{"compound": "NaInHfF6", "space_group": "P-31c", "method": "r2SCAN meta-GGA", "hole effective mass in the ab plane [m0]": 5.4, "hole effective mass along c [m0]": 1.9}
{"compound": "InSbSe3", "space_group": "Cmc2_1", "system": "p-type conduction", "method": "HSE06 + SOC", "thermoelectric power at 600 K and a carrier density of 1e+18 cm⁻³ [μV K⁻¹]": 550, "thermoelectric power at 600 K and a carrier density of 1e+19 cm⁻³ [μV K⁻¹]": 371, "thermoelectric power at 600 K and a carrier density of 1e+20 cm⁻³ [μV K⁻¹]": 204, "thermoelectric power at 600 K and a carrier density of 1e+21 cm⁻³ [μV K⁻¹]": 75}
{"compound": "MnV3Se8", "space_group": "P6_3mc", "method": "r2SCAN meta-GGA", "density [g/cm3]": 5.43}
{"compound": "Cs3PdS2", "space_group": "R-3c", "method": "r²SCAN+rVV10", "density-of-states mass of conduction electrons [m0]": 5.1, "effective density of states at the conduction band edge at 300 K [per cm³]": 2.9e+20, "energy separation to the next conduction band of the same spin [eV]": 0.00, "spin splitting between the conduction band edges [eV]": 2.18, "mh* [m0]": 9.6, "m*_DOS,h [m0]": 6.1}